Calculated properties

DFT-HSE06 gives Rb2SnBrCl5 [I4mm] a calculated band gap of 3.30 eV.
DFT-r2SCAN gives La2PtCu [Pmc2_1] a calculated band gap of 0.00 eV.
DFT-HSE06 predicts that ZnAl4As4Se [R3m] has a calculated band gap of 2.14 eV.
GW (G₀W₀@r²SCAN) predicts that Ba3Rh(CN)3 [P63/m] has a calculated band gap of 1.29 eV.
DFT-HSE06 predicts that ZnNi2F6 [P4_2/mnm] has a calculated band gap of 6.02 eV.
rMS-RPBEl predicts that CsInSe [P4/nmm] has a calculated band gap of 0.81 eV.
DFT-HSE06 gives Ba3CaP2Br2 [Cm] a calculated band gap of 1.97 eV.
r²SCAN+D3(BJ) predicts that BeZn2STe2 [Imm2] has a calculated band gap of 1.74 eV.
DFT-HSE06 predicts that Cr4SnGeN2 [P-6m2] has a calculated band gap of 0.00 eV.
PBEsol+DMFT gives Nb2CSb [R-3m] a calculated band gap of 0.00 eV.
DFT-HSE06 predicts that SrCa3Se8 [P2] has a calculated band gap of 1.35 eV.
DFT-HSE06 predicts that LiTl4F5 [I4/m] has a calculated band gap of 3.26 eV.